compound  symmetry  theory  result
CsFe(SeO4)2  P-3m1  hybrid DFT (HSE06)  sizes of the largest moments within atomic spheres (Fe) 4.09 μB
Li₄NiO₆Ru  C2, no. 5  hybrid DFT (HSE06)  sizes of the largest moments within atomic spheres (Ru) 1.62 μB; sizes of the largest moments within atomic spheres (Ni) 0.94 μB; sizes of the largest moments within atomic spheres (O) 0.23 μB
Cl₈Fe₂MnTl  P1, no. 1  hybrid DFT (HSE06)  sizes of the largest moments within atomic spheres (Mn) 4.40 μB; sizes of the largest moments within atomic spheres (Fe) 3.91 μB; sizes of the largest moments within atomic spheres (Cl) 0.17 μB
AuCl₈Cu₂Na  P2/m, no. 10  hybrid DFT (HSE06)  sizes of the largest moments within atomic spheres (Cu) 0.65 μB; sizes of the largest moments within atomic spheres (Cl) 0.15 μB